| compound | symmetry | theory | remark | result |
|---|---|---|---|---|
| cubic calcium zirconium oxide | - | PET-OMAD-S (machine-learned potential) | - | conventional cell volume 68.68 Å³; number of formula units Z 1 |
| Al5As4Sb | No. 160 | WC | - | conventional cell volume (hexagonal axes) 736.3 Å³; number of formula units Z 3; volume per atom 24.54 Å³ |
| wurtzite BeTe | P63mc | PET-MAD-S 1.6 (machine-learned potential) | - | unit cell volume (4 atoms) 90.95 Å³ |
| LuGeSi | No. 63 | HISS | - | cell volume V 231.1 Å³; number of atoms in the cell 12 |
| iridium ditelluride | No. 164 | optB86b-vdW | - | unit cell volume (Z = 1) 73.53 Å³ |
| lithium aluminide | No. 123 | GGA-PBEsol | - | unit cell volume 30.33 Å³; number of atoms in the cell 2 |
| Hf5TaCo6 | No. 71 | r²SCAN | - | unit-cell volume 375.4 Å³; number of formula units Z 2; volume per atom 15.64 Å³ |
| matlockite-type SrFBr | - | CHGNet 0.3.0+D3(BJ) (machine-learned potential) | - | cell volume V 131.2 Å³; number of formula units Z 2 |
| Fe2CoPd2Ni | No. 38 | PET-OMat-S (machine-learned potential) | - | cell volume V (Z = 2) 153.6 Å³; volume per atom 12.80 Å³ |
| Ca3Cu2V3O12 | No. 70 | r2SCAN+U | - | volume of the unit cell (Z = 16) 3821 Å³ |
| RbGaPo2 | No. 15 | HSE | - | conventional cell volume (64 atoms) 2648 Å³ |
| Rb2Cu5Te5 | Cmcm | r²SCAN | - | volume of the unit cell (Z = 4) 1310 Å³; volume per atom 27.29 Å³ |
| VH2Cl6 | No. 5 | r2SCAN+U+rVV10 | - | unit cell volume 852.8 Å³; number of atoms in the cell 36; volume per atom 23.69 Å³ |
| Sr2LaYFe2Al2O11 | No. 123 | r2SCAN+U | - | unit cell volume (Z = 1) 227.4 Å³ |
| MnFeSi8 | No. 65 | HSE | doubtful | volume of the unit cell 287.2 Å³; number of atoms in the cell 20 |
| Ca(HF)(AsF6)2 | No. 14 | r²SCAN | - | volume of the conventional unit cell (Z = 4) 924.1 Å³ |
| CsNaZn2P2 | No. 99 | GGA-PBEsol | - | unit cell volume 141.4 Å³; number of atoms in the cell 6 |
| RbKS | Pnma | r²SCAN | - | unit cell volume 390.1 Å³; number of atoms in the cell 12 |
| bismuth(III) telluride | No. 12 | r2SCAN+D3(BJ) | - | unit cell volume (10 atoms) 356.3 Å³; volume per atom 35.63 Å³ |
| La3Zn4Sn2 | No. 12 | r²SCAN | - | conventional cell volume 457.4 Å³; number of atoms in the cell 18; volume per atom 25.41 Å³ |
| NaAlS2 | No. 140 | r2SCAN+rVV10 | - | cell volume (Z = 4) 313.3 Å³ |
| Sc4Au3Al | No. 166 | r²SCAN | - | unit-cell volume (hexagonal axes) 466.8 Å³; number of atoms in the cell 24; volume per atom 19.45 Å³ |
| PbCdZrTe4 | No. 160 | GGA-PBEsol | - | cell volume (hexagonal axes, Z = 3) 634.8 Å³; volume per atom 30.23 Å³ |
| RbTbVO4 | No. 57 | PBE+U | - | volume of the conventional unit cell 405.2 Å³; number of formula units Z 4 |